Computed values

crystal  space group  method  r2SCAN+U top-to-bottom frequency ratio of the first phonon gap (1 if gapless)  zero-point vibrational energy (ZPVE) calculated with r2SCAN+U [meV atom⁻¹]  S$_{vib}$ (298 K, r2SCAN+U) [J/(mol K)]  harmonic isochoric heat capacity at 298 K from r2SCAN with a Hubbard U correction [J/(mol K)]
NASICON-type Li$_3$V$_2$(PO$_4$)$_3$  No. 148  harmonic phonons (r2SCAN+U, with PBEsol+U's Born charges)  1.06  90.9  296  326